At the DFT (LDA) level, Cu2SnTe3 (Imm2) shows a conventional cell volume of 334.5 Å³ and a number of atoms in the cell of 12. At the r2SCAN+rVV10 level, AuMgPb8 (C222) shows a conventional cell volume of 580.2 Å³, a number of atoms in the cell of 20 and a volume per atom of 29.01 Å³. According to r2SCAN+U, MnTa2P6O21 (P21/c) has a conventional cell volume of 816.0 Å³, a number of atoms in the cell of 60 and a volume per atom of 13.60 Å³. At the DFT-r2SCAN level, double perovskite barium erbium niobate shows a conventional cell volume (Z = 4) of 596.4 Å³. At the DFT-PBEsol level, AlRhWNb (P4mm) shows a conventional cell volume of 61.15 Å³, a number of formula units Z of 1 and a volume per atom of 15.29 Å³. At the DFT-HSE06 level, Zn4NiPtSc2 (Amm2) shows a conventional cell volume (Z = 2) of 262.7 Å³. According to DFT-r2SCAN, La3Ni2Ge3 (Cmcm) has a conventional cell volume (32 atoms) of 725.1 Å³. At the r2SCAN+D4 level, NaBrO3 (sodium bromate) (P213) shows a conventional cell volume of 291.8 Å³ and a number of formula units Z of 4. At the DFT-r2SCAN level, Cu2ZnSnS4 (copper zinc tin sulfide) (I-4) shows a conventional cell volume of 317.3 Å³, a number of formula units Z of 2 and a volume per atom of 19.83 Å³. At the PET-OMat-S (machine-learned potential) level, Ca2TiCrO6 (P4/mmm) shows a conventional cell volume of 114.2 Å³, a number of formula units Z of 1 and a volume per atom of 11.42 Å³. According to DFT-PBE, SnGe3 (I-42d) has a conventional cell volume of 350.8 Å³, a number of formula units Z of 4 and a volume per atom of 21.93 Å³. At the DFT-r2SCAN level, InAu2Ni (I4/mmm) shows a conventional cell volume of 131.5 Å³ and a number of atoms in the cell of 8.